| compound | symmetry | theory | result |
|---|---|---|---|
| orthorhombic Na$_{2}$MnSe$_{2}$ | Ibam | r2SCAN | conventional cell volume 479.8 Å³; number of formula units Z 4 |
| tetragonal TiCoAgAl | I$\bar{4}$m2 | HSE06 | unit cell volume (Z = 2) 114.1 Å³ |
| tetragonal Ag$_{2}$HgO$_{2}$ | P4$_{3}$2$_{1}$2 | HSE06 | cell volume (Z = 4) 345.8 Å³ |
| orthorhombic CdHg$_{2}$Te$_{3}$ | Imm2 | PBEsol | volume of the unit cell 413.8 Å³; number of atoms in the cell 12 |
| rhombohedral NaAg$_{2}$ScCl$_{6}$ | R3 | r2SCAN | volume of the unit cell (hexagonal axes) 717.9 Å³; number of formula units Z 3 |
| orthorhombic ordered Cs$_{0.75}$Li$_{0.25}$Pb | Cmcm | r2SCAN | unit cell volume (32 atoms) 1596 Å³ |
| monoclinic Sc$_{2}$Nb$_{2}$C$_{3}$ | C2/m | r2SCAN | cell volume V (Z = 2) 188.6 Å³; volume per atom 13.47 Å³ |
| trigonal SrInAlF$_{6}$ | P312 | PBEsol | volume of the unit cell (Z = 1) 157.8 Å³ |